Computed values

When a Cd-on-Pt antisite defect in CdPtGeO₅ [C2/c] (chemical potentials set by the host's decomposition products) is calculated with r2SCAN with HSE06 band edges (remark: further charges may be stable), the formation energy at the VBM for charge state -1 is 2.56 eV and the formation energy at the VBM for charge state -2 is 3.30 eV.

We ran r2SCAN+rVV10 with HSE06 band edges on Br on Se's site in BiSiSe3 [R-3] (in the growth that favours it most) and found that its formation energy at the VBM for charge state +1 is -0.01 eV and its formation energy at the VBM for charge state -1 is 1.66 eV.

We ran r2SCAN with HSE06 band edges on an Al-for-Hf substitution in ordered Hf₀.₇₅Zr₀.₂₅O₂ [I4̄2m] (2a site (0, 0, 0), most favorable growth conditions for the defect) and found that its formation energy at the VBM for charge state 0 is 2.45 eV and its formation energy at the VBM for charge state -1 is 3.44 eV.

When Mg on Al's site in CuAlTe2 [I-42d] (in the growth that favours it most) is calculated with r2SCAN+rVV10 with HSE06 band edges, the formation energy at the VBM for charge state 0 is 0.82 eV and the formation energy at the VBM for charge state -1 is 0.88 eV.